Task: estimate the r²SCAN result for ZrNi6Si4 (P-6m2).
Answer: main component Vzz of the EFG tensor at Zr -5.55 ×10²¹ V/m², EFG asymmetry parameter η at the Zr site 0.00, magnitude of CQ(Zr) 23.6 MHz and max. NQR freq. (Zr) 7.09 MHz

Q: What does r²SCAN give for KBaMo6Te6 (P-6, No. 174)?
A: The Hill-averaged shear modulus GH is 25.11 GPa, the VRH-averaged elastic modulus E is 62.55 GPa, the energy of mixing ΔE_mix (reference states: BaMo3Te3 and KMo3Te3, both in space group P63/m) is -6.452 meV/atom, the ν_VRH is 0.245, the polycrystalline longitudinal sound velocity is 3.329 km/s and the polycrystalline transverse sound velocity is 1.933 km/s.

Task: estimate the r2SCAN+U result for Mn3TiP6Te2O24 (R3, No. 146).
Answer: minimum phosphorus–oxygen bond distance d_min 1.49 angstrom, minimum tellurium–oxygen bond distance d_min 1.92 angstrom, minimum titanium–oxygen bond distance d_min 1.94 angstrom and minimum manganese–oxygen bond distance d_min 1.98 angstrom

Task: estimate the r²SCAN result for Cu5O(PO4)3 (P21/m, No. 11).
Answer: density 4.22 g/cm3

Q: What does r²SCAN give for the (0001) surface of Sc3Hf4N8 (R-3m) (remark: on (0001), O next to Hf, H to Hf and N)?
A: The dissociative adsorption barrier of gas-phase H2O (r2SCAN) is 0.04 eV, the DFT-r2SCAN reaction barrier for H2O dissociation from the adsorbed molecular precursor is 0.46 eV and the r2SCAN transition-state energy for H2O dissociation is 0.04 eV.

Task: estimate the GGA-PBEsol result for CsGaH2 (Cmcm, No. 63).
Answer: frequency of the lowest Γ-point optical mode (negative values denote imaginary frequencies) 53.15 cm⁻¹

Task: estimate the r²SCAN result for the (10-11) facet of Zr3S2 (P63/mmc, No. 194).
Answer: γ_surf 1.74 J m-2

Q: What does r²SCAN give for LaCu2Sb2 (Cmcm)?
A: The imaginary part of the dielectric constant due to interband transitions at 3 eV is 15 and the imaginary part of the dielectric constant due to interband transitions at 5 eV is 8.7.

Q: What does GGA-PBEsol give for SmOsGe3 (I4mm, No. 107)?
A: The DOS within ~0.2 eV of EF is 2.253 states/eV per atom, the spin polarization near the Fermi level is 82.14 % and the maximum local spin moment is 5.530 μ_B.

Q: What does r²SCAN give for 119Sn Mössbauer spectroscopy of Tl2BeSnF6 (P1, No. 1)?
A: The Sn isomer shift δ (vs. CaSnO3 or SnO2) is 3.18 mm/s, the Mössbauer quadrupole splitting of tin is 2.29 mm/s, the main component Vzz of the EFG tensor at Sn is -26.9 ×10²¹ V/m² and the EFG asymmetry parameter η at the Sn site is 0.41.

Task: estimate the HSE result for Al substituting for Ga in Ni2GaGeO6 (R3) (1 in 4).
Answer: spin polarization near the Fermi level 100 % and net spin magnetic moment per cell 12 μ_B

Task: estimate the r²SCAN result for Ni2Rh3Ir (P4/mmm, No. 123).
Answer: DOS at EF 1.03 per eV per atom

Q: What does SevenNet-l3i5 (machine-learned potential) give for Mo3Co3Ni2 (Pmm2, No. 25)?
A: The formation energy is 0.09 eV/atom.

Q: What does r2SCAN+rVV10 give for AlP (110) with a RbBr (110) overlayer, coincidence cell 2?
A: The interfacial work of separation is 0.438 J m-2, the shortest film–substrate distance is 2.49 angstrom and the interface dipole is -2.60 eV.

Q: What does r²SCAN give for ordered Sc0.75Al0.125Ga0.125N (C2, No. 5)?
A: The mean distance d_avg of the 6 nearest atoms from the Al site is 2.148 angstrom.

Q: What does r²SCAN give for ScZrFeNi (P4mm, No. 99)?
A: The number of electrons in occupied 3d states per Ni atom is 8.9 and the occupied Ni 3d band centre relative to EF is -2.17 eV.

Task: estimate the r2SCAN + SOC result for TiFe4Pt (F-43m, No. 216).
Answer: μ_orb of Ti (spins ∥ a) -0.050 μ_B, μ_orb of Fe (spins ∥ a) 0.061 μ_B and μ_orb of Pt (spins ∥ a) 0.122 μ_B

Task: estimate the r2SCAN with HSE06 band edges result for Ge on the B site in K4B10O15(OH)4 (C2/c, No. 15) (on the 8f position with (x, y, z) = (0.04, 0.34, 0.83)).
Answer: (+/−) CTL above the VBM 4.28 eV and (+/−) CTL below the CBM 2.73 eV

Task: estimate the r2SCAN + SOC result for hole-type charge carriers in C4H18Cl6Hg3N2O2S2 (P-1, No. 2) (remark: The holes are so heavy that they may hop rather than move in bands, which the calculation assumes).
Answer: S (600 K, doping 1e+18 cm⁻³) 755 μV K⁻¹, S (600 K, doping 1e+19 cm⁻³) 557 μV K⁻¹, S (600 K, doping 1e+20 cm⁻³) 358 μV K⁻¹ and S (600 K, doping 1e+21 cm⁻³) 158 μV K⁻¹

Task: estimate the HSE06 + SOC result for hole-type charge carriers in Pb2PdBr6 (P21/c, No. 14).
Answer: S (300 K, doping 1e+18 cm⁻³) 642 μV K⁻¹, S (300 K, doping 1e+19 cm⁻³) 443 μV K⁻¹, S (300 K, doping 1e+20 cm⁻³) 246 μV K⁻¹ and S (300 K, doping 1e+21 cm⁻³) 69 μV K⁻¹

Q: What does r2SCAN and HSE06 give for CuP4O11 (copper ultraphosphate) (P-1, No. 2)?
A: The maximum polar-mode LO frequency ωLO is 1382 cm⁻¹.

Task: estimate the r²SCAN result for ScMo3B8 (P6/mmm, No. 191).
Answer: magnetization M 0.00 μB per atom

Task: estimate the r²SCAN result for YNiCu2 (R3m).
Answer: worst-axis ρ0λ 20.6 ×10⁻¹⁶ Ω m²

Q: What does r²SCAN give for CuRuO3 (P2/m, No. 10) (remark: the magnetic order is undecided)?
A: The maximum local magnetic moment is 0.84 μ_B, the net magnetization is 0.00 T and the magnitude of the spin polarization at the Fermi level is 0.00 %.

Q: What does r2SCAN+rVV10 shifted to the HSE06 gap give for hexagonal sodium antimonide?
A: The theoretical onset energy in excess of the band gap Eg is 0.08 eV, the direct optical absorption onset E_onset at 10 μm⁻¹ is 2.22 eV, the direct-transition absorption coefficient α(589 nm) is 6.8 per μm and the photovoltaic efficiency limit of a 0.5 μm film from direct optical transitions is 29.1 %.

Task: estimate the r²SCAN result for Nb8C3N2 (C2/m, No. 12).
Answer: imaginary part of the dielectric constant due to interband transitions at 0.5 eV 65, imaginary part of the dielectric constant due to interband transitions at 0.75 eV 48, imaginary part of the dielectric constant due to interband transitions at 1 eV 37, imaginary part of the dielectric constant due to interband transitions at 1.25 eV 33, imaginary part of the dielectric constant due to interband transitions at 1.5 eV 27 and imaginary part of the dielectric constant due to interband transitions at 2 eV 22

Task: estimate the r²SCAN result for a neutral Ge vacancy defect in Ti3GeC2 MAX phase (Ge-rich conditions).
Answer: defect formation energy (no ionic relaxation) 2.14 eV and total magnetic moment change ΔM 0.0 μ_B

Q: What does r2SCAN+rVV10 give for GaAs (110) with a Sc2Se3 (001) overlayer?
A: The interfacial work of separation is 1.03 J m-2, the shortest film–substrate distance is 2.50 angstrom and the interface dipole is -0.323 eV.

Task: estimate the r²SCAN result for ordered Lu2Si1.5Ge0.5O7 (Pm, No. 6).
Answer: low-frequency dielectric constant 9.7

Q: What does r2SCAN+rVV10 give for SnPt2S4Se2 (P3m1, No. 156)?
A: The formation energy is -0.48 eV/atom.

Q: What does r2SCAN+rVV10 give for C16H12O2S2 (P21/c, No. 14)?
A: The number of electrons in occupied 3p states per S atom is 3.8 and the occupied S 3p band centre relative to the VBM is -3.88 eV.

Q: What does r²SCAN give for LaNi3Ge2 (P63/mmc, No. 194)?
A: The mean energy for a set of vacant lattice sites is 1.43 eV.